First-principles data

| formula | symmetry | method | result |
|---|---|---|---|
| ScZr₂Zn₃ | No. 123 | r²SCAN | energy above hull 8 meV/atom; cohesive energy 3.65 eV/atom; states at Fermi level 0.70 per eV per atom; unenhanced Sommerfeld coefficient 9.96 mJ/(mol K²); density 6.39 g/cm³ |
| CeCm₂O₆ | No. 164 | r²SCAN | energy above hull 7 meV/atom; cohesive energy 6.43 eV/atom; states at Fermi level 0.41 per eV per atom; unenhanced Sommerfeld coefficient 1.15 ×10⁻⁴ k_B/K per atom; density 10.14 g/cm³; net moment 12 μB per formula unit |